Simulation summary

AlGe2AsO8 (C2/c) by r2SCAN+rVV10 -> magnetic moment 0.00 μB/formula unit
Zn2SnSiN4 (I-4) by HSE06 -> magnetic moment 0.00 μB/formula unit
tetragonal CuLaPdSi2 (#119) by r²SCAN -> magnetic moment 0.00 μB/formula unit
tetragonal MnO6Sr2Zr (#123) by HSE06 (remark: not the ground state) -> magnetic moment 3.0 μB/formula unit
tetragonal As4Ba2MnRu3 (#129) by r²SCAN -> magnetic moment 0.00 μB/formula unit
monoclinic CrNaO6Ti2 (#15) by r2SCAN+U -> magnetic moment 0.00 μB/formula unit
tetragonal Hg4Mg11PdTe16 (#121) by HSEsol -> magnetic moment 0.00 μB/formula unit
monoclinic As7BiF48N8S16 (#12) by rev-vdW-DF2 -> magnetic moment 0.00 μB/formula unit
tetragonal NpO6ScZr (#102) by r²SCAN -> magnetic moment 2.00 μB/formula unit
cubic Laves phase LaRh2 by optB86b-vdW -> magnetic moment 0.00 μB/formula unit
Fe2PtPd (Pmmm) by PBE (remark: another spin order may be lower) -> magnetic moment 6.48 μB/formula unit
Ca3WO6 (R3) by PBEsol -> magnetic moment 0.00 μB/formula unit
tetragonal AsGd4Se3 (#139) by r²SCAN -> magnetic moment 0.00 μB/formula unit
cubic BaCoO6PbU (#216) by PBEsol (remark: another spin order may be lower) -> magnetic moment 3.00 μB/formula unit
orthorhombic Ca2GeIr2 (#71) by r²SCAN -> magnetic moment 0.00 μB/formula unit
rhombohedral Na3RbS4Ti (#160) by HSE06 -> magnetic moment 0.00 μB/formula unit
Pb3Bi(PO4)3 (Cc) by HSE06 -> magnetic moment 0.00 μB/formula unit
ErScO3 (P63cm) by r²SCAN (remark: 4f moments left out) -> magnetic moment 0.00 μB/formula unit
Hf2RhIn8 (P4/mmm) by r²SCAN -> magnetic moment 0.00 μB/formula unit
Mn2PBr (P3m1) by LDA (VWN) -> magnetic moment 0.21 μB/formula unit
BaAgCuTe2 (P4/nmm) by HSE06+D3 -> magnetic moment 0.00 μB/formula unit
orthorhombic AgCs3Sn4 (#59) by r²SCAN -> magnetic moment 0.00 μB/formula unit
HfNbRe2 (Fm-3m) by r2SCAN+rVV10 -> magnetic moment 0.00 μB/formula unit
NaNO3 (Ccc2) by r²SCAN -> magnetic moment 0.00 μB/formula unit